Calculated properties

We ran TM on the (100) surface plane of YBa2O3F (space group P4/nmm, tetragonal) (t_film = 4.3 Å) and found that its surface electron affinity (EA) is 1.3 eV.

When Ca4CuAgN2 (space group Amm2) is calculated with DFT-r2SCAN, the elastic stiffness C11 is 123 GPa, the elastic stiffness C12 is 30.0 GPa, the elastic stiffness C13 is 34.0 GPa, the elastic stiffness C22 is 111 GPa, the elastic stiffness C23 is 29.8 GPa and the elastic stiffness C33 is 83.1 GPa.

We ran DFT-r2SCAN on a gold atom occupying a cadmium lattice site (AuCd) in rock-salt CdSe (substituted fraction x = 1/16) and found that its computed HOMO-LUMO energy gap ΔEHL is 0.000 eV.

When the calcium manganese aluminum oxide CaMnAl2O6 (space group P21/c, monoclinic) is calculated with r2SCAN+U, the ρ is 4.17 g/cm3 and the E_compound − E_competing phases is 24 meV atom⁻¹.

We ran DFT-r2SCAN on the lithium thallium fluoride LiTl3F6 (space group Fm-3m, cubic) and found that its mean Li on-site force constant is 33 N/m, its mean Tl on-site force constant is 119 N/m and its mean F on-site force constant is 68 N/m.

We ran DFT-PBEsol on CoAg7 (space group Fm-3m) (on the lattice of CoPd7) and found that its N(E) within ~0.2 eV of EF is 0.696 states/eV per atom, its spin polarization around the Fermi energy is -60.83 %, its Hill-averaged shear modulus GH is 61.91 GPa, its Young's modulus E in the Hill approximation is 170.3 GPa, its elastic stiffness constant C11 is 269.3 GPa and its elastic stiffness constant C12 is 206.8 GPa.

We ran DFT-r2SCAN on Sc2Co3Al (space group P63/mmc) and found that its Curie point is 789 K, its magnetic transition temperature (MFA) is 1340 K, its Weiss temperature is 1340 K and its energy width of the spin-wave spectrum is 876 meV.

When valence-band holes in rhombohedral WLaN3 is calculated with HSE06 + SOC, the thermoelectric power at 600 K and a carrier density of 1e+18 cm⁻³ is 728 μV K⁻¹, the thermoelectric power at 600 K and a carrier density of 1e+19 cm⁻³ is 529 μV K⁻¹, the thermoelectric power at 600 K and a carrier density of 1e+20 cm⁻³ is 333 μV K⁻¹ and the thermoelectric power at 600 K and a carrier density of 1e+21 cm⁻³ is 153 μV K⁻¹.